Compound; Symmetry; Functional; Result
La3SbI3; I4_132, No. 214; r2SCAN+rVV10; conventional cell volume (56 atoms) 2118 Å³
Na2ThSnSe4; P2/m; r2SCAN+rVV10; "conventional cell volume 216.2 Å³; number of atoms in the cell 8"
Ca2BiBr; R-3m; PET-MAD-S 1.6 (machine-learned potential); "unit cell volume (hexagonal axes, 12 atoms) 390.6 Å³; volume per atom 32.55 Å³"
Ba2ScGaTe5; Cmc21; r2SCAN+rVV10; "unit cell volume 1232 Å³; number of atoms in the cell 36"
Ni4Th4La; Immm, No. 71; DFT (r2SCAN); "conventional cell volume (18 atoms) 423.7 Å³; volume per atom 23.54 Å³"
Ca2CdAsBi; Cmc2_1, No. 36; hybrid DFT (HSE06); "cell volume V (20 atoms) 563.6 Å³; volume per atom 28.18 Å³"
BaAuZn2Si; I4mm; DFT (LDA); "unit cell volume 200.2 Å³; number of atoms in the cell 10; volume per atom 20.02 Å³"
Al2RhRu2Nb; P4mm, No. 99; DFT (r2SCAN); "unit cell volume 85.22 Å³; number of atoms in the cell 6; volume per atom 14.20 Å³"